Calculated properties

* PI4Cl3 [Cm]: r²SCAN+D4 conventional cell volume 657.4 Å³, number of atoms in the cell 16
* Sc5Al3N8 [Immm]: DFT (r2SCAN) conventional cell volume 331.1 Å³, number of formula units Z 2
* Fe2CoGe [C2/m]: PET-OMat-S (machine-learned potential) conventional cell volume (Z = 2) 94.79 Å³
* LaYInGa [P4mm]: rSCAN conventional cell volume (Z = 1) 106.5 Å³, volume per atom 26.63 Å³
* Ca2BiNbO6 [Pmm2]: SevenNet-0 (machine-learned potential) conventional cell volume (10 atoms) 169.6 Å³, volume per atom 16.96 Å³
* ordered Sn0.25Ge0.25Si0.5O2 [Pm]: DFT-PBEsol conventional cell volume (12 atoms) 111.4 Å³, volume per atom 9.280 Å³
* ZrSnS2Se2 [P2/m]: DFT (LDA) conventional cell volume (6 atoms) 138.1 Å³
* YSn3 [Amm2]: DFT (r2SCAN) conventional cell volume (16 atoms) 432.2 Å³